orthorhombic B2AsP (Pmc21) was studied in PET-MAD-S 1.6 (machine-learned potential), where its enthalpy of mixing ΔH_mix from the P63mc end members BP and BAs equals 15.35 meV/atom.